Computed values

When the MgO (100)/HfSiO4 (110) heterojunction is calculated with r2SCAN+rVV10 with HSE06 band edges, the valence band offset ΔE_v (positive if lower in HfSiO4) is 1.79 eV and the conduction band offset ΔE_c (positive if lower in HfSiO4) is 1.19 eV.
We ran r2SCAN+rVV10 with dielectric-dependent hybrid r2SCAN band edges on the ZnSnSb2 (110)/CdZnTe2 (100) [zincblende (110)] heterojunction (remark: not checked against measurements) and found that its valence band offset ΔE_v (positive if lower in CdZnTe2) is 0.89 eV and its conduction band offset ΔE_c (positive if lower in CdZnTe2) is -0.60 eV.